Calculations on the Zr_Nb defect in non-crystalline Nb0.2857O0.7143 with HSE (remark: this method missed its lab check; a learned potential made the glass) yield a standard deviation of the vertical 0 → -1 trap level above the valence band edge, taken over sites of 0.22 eV.

With HSE, we obtain for the Pt_i defect in non-crystalline Al0.4O0.6 (remark: this method missed its lab check; a learned potential made the glass) a standard deviation of the vertical +3 → +2 trap level above the valence band edge, taken over sites of 0.66 eV, a standard deviation of the vertical +2 → +1 trap level above the valence band edge, taken over sites of 0.24 eV, a standard deviation of the vertical +1 → +2 trap level above the valence band edge, taken over sites of 0.37 eV, a standard deviation of the vertical +1 → 0 trap level above the valence band edge, taken over sites of 0.33 eV, a standard deviation of the vertical 0 → +1 trap level above the valence band edge, taken over sites of 0.38 eV and a standard deviation of the vertical -1 → 0 trap level above the valence band edge, taken over sites of 0.36 eV.

Calculations on the Ni_Te defect in non-crystalline Te0.3333O0.6667 with HSE (remark: this method missed its lab check; a learned potential made the glass; only 3 of 6 sites gave a value) yield a standard deviation of the vertical -3 → -2 trap level above the valence band edge, taken over sites of 0.66 eV.

Calculations on the Si_Al defect in non-crystalline La0.2Al0.2O0.6 with HSE (remark: this method missed its lab check; a learned potential made the glass) yield a standard deviation of the vertical -1 → 0 trap level above the valence band edge, taken over sites of 0.39 eV.